Zr9Mo4O3 (space group P63/mmc) (at 600 K) was studied in r²SCAN, where its median phonon MFP for thermal transport equals 31 nm, its median speed of heat-carrying phonons equals 2.9 km/s and its median phonon lifetime (heat-carrying modes) equals 9.8 ps.